DFT results

We ran GAM on chalcopyrite magnesium silicon phosphide and found that its volume of the unit cell (Z = 4) is 330.7 Å³.